First-principles data

crystal  space group  system  functional  remark  result
Ag2BiSb  Pmma  1 + 1 superlattice  mBEEF  -  refractive index at 193 nm 0.893; extinction coefficient at 193 nm 1.853
Cu$_2$Pd$_3$Mg  P$\bar{3}$m1  -  r²SCAN  doubtful: two programs disagree under PBEsol  refractive index at 193 nm 0.993